crystal & symmetry & case & method & remark & result \\
\hline
lithium scandium oxide & I4_1/amd, no. 141 & Sc vacancy (VSc) & r2SCAN with HSE06 band edges & further charges may be stable & 0–0 transition energy for electron capture starting from charge state -2 4.01 eV; reorganization energy for electron capture by the q = -2 defect 1.42 eV; average phonon energy ⟨ħω⟩ for electron trapping at a defect of charge -2 58 meV; lower-bound estimate of the Huang–Rhys parameter S for electron trapping in charge state -2 24.5; classical energy barrier to non-radiative electron capture by the defect in charge state -2 1.19 eV; emission peak energy for radiative electron capture in charge state -2 2.59 eV \\
titanium(IV) oxide-II & Pbcn, no. 60 & substitutional Si on the Ti site (SiTi) & r2SCAN with HSE06 band edges & - & 0–0 transition energy for electron capture starting from charge state +1 3.43 eV; reorganization energy for electron capture by the q = +1 defect 1.01 eV; average phonon energy ⟨ħω⟩ for electron trapping at a defect of charge +1 60 meV; lower-bound estimate of the Huang–Rhys parameter S for electron trapping in charge state +1 16.8; classical energy barrier to non-radiative electron capture by the defect in charge state +1 1.44 eV; emission peak energy for radiative electron capture in charge state +1 2.42 eV \\
Sr6CaZr(BO3)6 & R-3, no. 148 & substitutional Be on the B site (BeB) & r2SCAN with HSE06 band edges & - & 0–0 transition energy for electron capture starting from charge state 0 4.66 eV; reorganization energy for electron capture by the q = 0 defect 1.50 eV; average phonon energy ⟨ħω⟩ for electron trapping at a defect of charge 0 66 meV; lower-bound estimate of the Huang–Rhys parameter S for electron trapping in charge state 0 22.6; classical energy barrier to non-radiative electron capture by the defect in charge state 0 1.68 eV; emission peak energy for radiative electron capture in charge state 0 3.17 eV \\
ZrO2 & P42/nmc & Cu on Zr's site & HSE06 & further charges may be stable & ZPL (h⁺ capture at q = -3) 3.83 eV; Franck–Condon relaxation energy on hole trapping by the -3 charge state 1.21 eV; mean phonon energy Eph for capture of a hole by the -3 charge state 56 meV; lower limit on the Huang–Rhys factor for hole capture by a center of charge -3 21.5; crossing-point barrier for nonradiative multiphonon hole capture by the center in charge state -3 1.41 eV; emission maximum assuming radiative hole capture by a center of charge -3 2.62 eV \\
α-molybdic anhydride & Pnma, no. 62 & substitutional F on the O site (FO), Wyckoff 4c, x = 0.09, y = 0.25, z = 0.52 & DD-RSH-CAM & further charges may be stable & ZPL (h⁺ capture at q = 0) 2.88 eV; Franck–Condon relaxation energy on hole trapping by the 0 charge state 0.70 eV; mean phonon energy Eph for capture of a hole by the 0 charge state 95 meV; lower limit on the Huang–Rhys factor for hole capture by a center of charge 0 7.4; crossing-point barrier for nonradiative multiphonon hole capture by the center in charge state 0 1.69 eV; emission maximum assuming radiative hole capture by a center of charge 0 2.18 eV \\
Ti2O(PO4)2 & P-1 & V on Ti's site, site 2i at 0.14 0.38 0.31 & r2SCAN with HSE06 band edges & - & ZPL (h⁺ capture at q = 0) 2.80 eV; Franck–Condon relaxation energy on hole trapping by the 0 charge state 1.15 eV; mean phonon energy Eph for capture of a hole by the 0 charge state 97 meV; lower limit on the Huang–Rhys factor for hole capture by a center of charge 0 11.9; emission maximum assuming radiative hole capture by a center of charge 0 1.65 eV \\
Cd2OSe & I-42d, no. 122 & Se interstitial (Se_i) & r2SCAN with HSE06 band edges & further charges may be stable & ZPL (h⁺ capture at q = 0) 0.65 eV; Franck–Condon relaxation energy on hole trapping by the 0 charge state 0.32 eV; mean phonon energy Eph for capture of a hole by the 0 charge state 31 meV; lower limit on the Huang–Rhys factor for hole capture by a center of charge 0 10.4; crossing-point barrier for nonradiative multiphonon hole capture by the center in charge state 0 0.09 eV; emission maximum assuming radiative hole capture by a center of charge 0 0.33 eV \\
platinic oxide & P6_3mc, no. 186 & Pt vacancy (VPt) & r2SCAN+rVV10 with HSE06 band edges & further charges may be stable & ZPL (h⁺ capture at q = -2) 2.41 eV; Franck–Condon relaxation energy on hole trapping by the -2 charge state 0.13 eV; emission maximum assuming radiative hole capture by a center of charge -2 2.28 eV; luminescence band width at 300 K for capture of a hole by the defect with charge -2 0.19 eV \\
lead(II) tellurite & P4_1, no. 76 & substitutional N on the O site (NO), site at 0.06 0.88 0.95, multiplicity 4, Wyckoff letter a & r2SCAN with HSE06 band edges & - & 0–0 transition energy for electron capture starting from charge state 0 2.47 eV; reorganization energy for electron capture by the q = 0 defect 1.11 eV; average phonon energy ⟨ħω⟩ for electron trapping at a defect of charge 0 36 meV; lower-bound estimate of the Huang–Rhys parameter S for electron trapping in charge state 0 30.7; classical energy barrier to non-radiative electron capture by the defect in charge state 0 0.42 eV; emission peak energy for radiative electron capture in charge state 0 1.36 eV \\
K-phase YSiO2N & C2/c & Eu on Y's site, site 4a at 0 0 0 & r2SCAN with HSE06 band edges & By its imaginary polar vibration the perfect crystal would distort at 0 K, and these numbers are for the undistorted form & ZPL (h⁺ capture at q = -1) 3.36 eV; Franck–Condon relaxation energy on hole trapping by the -1 charge state 0.86 eV; mean phonon energy Eph for capture of a hole by the -1 charge state 70 meV; lower limit on the Huang–Rhys factor for hole capture by a center of charge -1 12.2; crossing-point barrier for nonradiative multiphonon hole capture by the center in charge state -1 1.82 eV; emission maximum assuming radiative hole capture by a center of charge -1 2.50 eV \\
cubic scandium sesquioxide & Ia-3, no. 206 & substitutional Mn on the Sc site (MnSc), 24d: 0.29, 0, 0.25 & r2SCAN with HSE06 band edges & - & ZPL (h⁺ capture at q = -1) 3.29 eV; Franck–Condon relaxation energy on hole trapping by the -1 charge state 1.21 eV; mean phonon energy Eph for capture of a hole by the -1 charge state 60 meV; lower limit on the Huang–Rhys factor for hole capture by a center of charge -1 20.0; crossing-point barrier for nonradiative multiphonon hole capture by the center in charge state -1 0.90 eV; emission maximum assuming radiative hole capture by a center of charge -1 2.08 eV \\
CaAl2Si2-type BaMg2As2 & P-3m1 & Mg vacancy & r2SCAN+rVV10 with HSE06 band edges & - & 0–0 transition energy for electron capture starting from charge state -1 0.99 eV; reorganization energy for electron capture by the q = -1 defect 0.27 eV; average phonon energy ⟨ħω⟩ for electron trapping at a defect of charge -1 25 meV; lower-bound estimate of the Huang–Rhys parameter S for electron trapping in charge state -1 10.8; classical energy barrier to non-radiative electron capture by the defect in charge state -1 0.49 eV; emission peak energy for radiative electron capture in charge state -1 0.72 eV \\